Computed values

r²SCAN gives tetragonal La₂MgAl₂ (space group P4/mbm) a permittivity at 633 nm (ε1) of -2.6 and a permittivity at 633 nm (ε2) of 20.
r²SCAN gives monoclinic Ni₃Cu (space group C2/m) a mean Bader basin volume (Ni) of 10.8 Å³ and a mean Bader basin volume (Cu) of 10.6 Å³.
GGA-PBEsol predicts that triclinic Mg₂Hg₄Te₃Se₃ (space group P1) has a formation energy of -0.42 eV per atom.
r²SCAN predicts that monoclinic Mg₂ZrNb₃N₆ (space group C2/m) has a field gradient Vzz (Mg) of -0.24 ×10²¹ V/m², a field gradient's asymmetry (Mg) of 0.14, a quadrupole coupling size (Mg) of 1.18 MHz, a highest NQR line (Mg) of 0.352 MHz, a field gradient Vzz (Zr) of 2.50 ×10²¹ V/m² and a field gradient's asymmetry (Zr) of 0.56.
r²SCAN predicts that the 197Au Mössbauer spectrum of cubic ScAuZnGa (space group F-43m) has a quadrupole splitting (Au) of 0.00 mm/s.
HSE predicts that trigonal CaScNpO₆ (space group P-31c) has a calculated band gap of 3.07 eV.
r²SCAN+rVV10 predicts that orthorhombic HfAsTe (space group Immm) has a density of 9.50 g/cm³, an energy above competing phases of 1 meV/atom, a cohesive energy of 5.01 eV/atom and a states at Fermi level of 0.11 per eV per atom.
r²SCAN predicts that tetragonal TiRhPtIn (space group I-4m2) has an electrons per atom (filled shells, In 5s) of 1.1, a band centre from the Fermi level (filled shells, In 5s) of -7.12 eV, an electrons per atom (filled shells, In 5p) of 2.4 and a band centre from the Fermi level (filled shells, In 5p) of -4.01 eV.
HSE06 + spin-orbit coupling predicts that holes in Ag3VO4 (space group I-42m) has a highest power factor over relaxation time (300 K) of 18 ×10¹⁰ W/(m K² s), a highest power factor over relaxation time (600 K) of 33 ×10¹⁰ W/(m K² s) and a highest power factor over relaxation time (900 K) of 36 ×10¹⁰ W/(m K² s).
r²SCAN gives orthorhombic In₂TeO₆ (space group Pnnm) (600 K) a lattice thermal conductivity (a) of 4.0 W/(m K), a lattice thermal conductivity (b) of 7.2 W/(m K) and a lattice thermal conductivity (c) of 5.6 W/(m K).
r²SCAN predicts that tetragonal CuZnGa₄ (space group I4/mcm) has a reflectance (450 nm) of 82 %, a reflectance (550 nm) of 79 %, a reflectance (633 nm) of 80 % and a reflectance (650 nm) of 79 %.
r²SCAN predicts that monoclinic ScTaO₄ (space group P2₁/c) (300 K) has a frequency below which heat is carried in 100 nm grains (50%) of 103 cm-1 and a frequency below which heat is carried in 100 nm grains (90%) of 266 cm-1.